Computed values

DFT-r2SCAN gives LaMgFe₄ (F4̄3m, cubic) a site moments (La) of -0.32 μB, a site moments (Mg) of -0.18 μB and a site moments (Fe) of 2.68 μB.